Computed values

Compound; Symmetry; Theory; Lowest photon energy with direct absorption coefficient α_dir ≥ 1 μm⁻¹ [eV]; Calculated onset–gap separation (E_onset − E_gap) [eV]; Lowest photon energy with direct absorption coefficient α_dir ≥ 10 μm⁻¹ [eV]; Optical absorption coefficient for vertical transitions at a wavelength of 589 nm [per μm]; Photovoltaic efficiency limit of a 0.5 μm film from direct optical transitions [%]
C10H10CaO8S2; P-1; r2SCAN+rVV10 shifted to the HSE06 gap; 3.72; 0.00; 4.01; 0.00; 0.5